DFT results

We ran DFT (r2SCAN) on AlTi3N2 (P63/mmc) and found that its λ is 0.52, its proportion of the total e-ph coupling strength λ carried by the three lowest-lying branches is 9 %, its superconducting critical temperature Tc is 3.4 K, its Tc^aniso is 4.1 K, its Tc (McMillan) is 3.9 K and its Allen-Dynes superconducting critical temperature is 4.0 K.

In the lab, PdSi (Pnma) shows a superconducting temperature of 0.93 K (B31). When MnP-type PdSi (Pnma) is calculated with DFT (r2SCAN), the λ is 0.36, the proportion of the total e-ph coupling strength λ carried by the three lowest-lying branches is 30 %, the superconducting critical temperature Tc is 0.14 K, the Tc^aniso is 0.24 K, the Tc (McMillan) is 0.16 K and the Allen-Dynes superconducting critical temperature is 0.16 K.

When Sc₅AsS₄ (No. 71) is calculated with DFT (r2SCAN), the λ is 0.62, the proportion of the total e-ph coupling strength λ carried by the three lowest-lying branches is 30 %, the superconducting critical temperature Tc is 3.5 K, the Tc^aniso is 4.0 K, the Tc (McMillan) is 3.9 K and the Allen-Dynes superconducting critical temperature is 4.0 K.

When ScRuGe (P-62m) is calculated with DFT (r2SCAN), the λ is 0.36, the proportion of the total e-ph coupling strength λ carried by the three lowest-lying branches is 39 %, the superconducting critical temperature Tc is 0.13 K, the Tc^aniso is 0.54 K, the Tc (McMillan) is 0.15 K and the Allen-Dynes superconducting critical temperature is 0.15 K.

When Ba₄RhAuZn₂ (No. 187) is calculated with DFT (r2SCAN), the λ is 0.27, the proportion of the total e-ph coupling strength λ carried by the three lowest-lying branches is 31 %, the superconducting critical temperature Tc is 0.00 K, the Tc^aniso is 0.00 K, the renormalized Sommerfeld coefficient γ0(1 + λep) is 11 mJ/(K² mol of formula units) and the total density of states at EF (spin up + spin down) is 0.48 per eV per atom.

When W₂N (No. 194) is calculated with DFT (r2SCAN), the λ is 0.60, the proportion of the total e-ph coupling strength λ carried by the three lowest-lying branches is 30 %, the superconducting critical temperature Tc is 3.3 K, the Tc^aniso is 3.7 K, the Tc (McMillan) is 3.7 K and the Allen-Dynes superconducting critical temperature is 3.8 K.

When PtIn₂ (No. 225) is calculated with DFT (r2SCAN), the λ is 0.34, the proportion of the total e-ph coupling strength λ carried by the three lowest-lying branches is 49 %, the superconducting critical temperature Tc is 0.00 K, the Tc^aniso is 0.00 K, the renormalized Sommerfeld coefficient γ0(1 + λep) is 3.5 mJ/(K² mol of formula units) and the total density of states at EF (spin up + spin down) is 0.37 per eV per atom.

We ran DFT (PBEsol) on Pd₅Al (No. 62) and found that its λ is 0.18, its proportion of the total e-ph coupling strength λ carried by the three lowest-lying branches is 9 %, its superconducting critical temperature Tc is 0.00 K, its Tc^aniso is 0.00 K, its renormalized Sommerfeld coefficient γ0(1 + λep) is 10 mJ/(K² mol of formula units) and its total density of states at EF (spin up + spin down) is 0.61 per eV per atom.

When Ti3Mn2Pt (P4/mmm) is calculated with PBEsol+SOC, the λ is 0.29, the proportion of the total e-ph coupling strength λ carried by the three lowest-lying branches is 17 %, the superconducting critical temperature Tc is 0.00 K, the Tc^aniso is 0.00 K, the renormalized Sommerfeld coefficient γ0(1 + λep) is 8.4 mJ/(K² mol of formula units) and the total density of states at EF (spin up + spin down) is 0.46 per eV per atom.

We ran DFT (r2SCAN) on Sc₃AgGa₅ (No. 189) and found that its λ is 0.83, its proportion of the total e-ph coupling strength λ carried by the three lowest-lying branches is 31 %, its superconducting critical temperature Tc is 6.3 K, its Tc^aniso is 7.9 K, its Tc (McMillan) is 6.7 K and its Allen-Dynes superconducting critical temperature is 7.0 K.

We ran PBEsol+SOC on HfTi₇N₈ (No. 225) and found that its λ is 0.71, its proportion of the total e-ph coupling strength λ carried by the three lowest-lying branches is 5 %, its superconducting critical temperature Tc is 9.9 K, its Tc^aniso is 10 K, its Tc (McMillan) is 11 K and its Allen-Dynes superconducting critical temperature is 11 K.

When Pd5ZnP (P4/mmm) is calculated with DFT (r2SCAN), the λ is 0.22, the proportion of the total e-ph coupling strength λ carried by the three lowest-lying branches is 39 %, the superconducting critical temperature Tc is 0.00 K, the Tc^aniso is 0.00 K, the renormalized Sommerfeld coefficient γ0(1 + λep) is 5.7 mJ/(K² mol of formula units) and the total density of states at EF (spin up + spin down) is 0.28 per eV per atom.

When NiCu₃ (No. 65) is calculated with DFT (r2SCAN), the λ is 0.09, the proportion of the total e-ph coupling strength λ carried by the three lowest-lying branches is 32 %, the superconducting critical temperature Tc is 0.00 K, the Tc^aniso is 0.00 K, the renormalized Sommerfeld coefficient γ0(1 + λep) is 4.7 mJ/(K² mol of formula units) and the total density of states at EF (spin up + spin down) is 0.46 per eV per atom.

We ran DFT (PBEsol) on Zr₂S (No. 58) and found that its λ is 0.39, its proportion of the total e-ph coupling strength λ carried by the three lowest-lying branches is 9 %, its superconducting critical temperature Tc is 0.27 K, its Tc^aniso is 0.30 K, its Tc (McMillan) is 0.31 K and its Allen-Dynes superconducting critical temperature is 0.32 K.

We ran DFT (r2SCAN) on CaZn₂ (No. 74) and found that its λ is 0.38, its proportion of the total e-ph coupling strength λ carried by the three lowest-lying branches is 35 %, its superconducting critical temperature Tc is 0.13 K, its Tc^aniso is 0.15 K, its Tc (McMillan) is 0.16 K and its Allen-Dynes superconducting critical temperature is 0.16 K.

We ran DFT (r2SCAN) on BaRu₂Ge₂ (No. 70) and found that its λ is 0.20, its proportion of the total e-ph coupling strength λ carried by the three lowest-lying branches is 21 %, its superconducting critical temperature Tc is 0.00 K, its Tc^aniso is 0.00 K, its renormalized Sommerfeld coefficient γ0(1 + λep) is 4.7 mJ/(K² mol of formula units) and its total density of states at EF (spin up + spin down) is 0.33 per eV per atom.